First-principles data

## Ti3PtSe8 (P-3m1)
r2SCAN+D3(BJ) results
unit cell volume (Z = 1): 262.7 Å³